Computed values

Task: estimate the r2SCAN meta-GGA result for La4Zn4SiGe3 in Imm2.
Answer: density of states N(E) averaged over approximately E_F ± 0.4 eV 0.554 states/eV per atom, Voigt–Reuss–Hill shear modulus 59.40 GPa, VRH Young's modulus 142.3 GPa, LaZnSi–LaZnGe mixing energy (P63/mmc endmembers as reference) -0.259 meV per atom, Hill-averaged Poisson ratio 0.198 and longitudinal sound speed in the polycrystalline material 4.962 km s⁻¹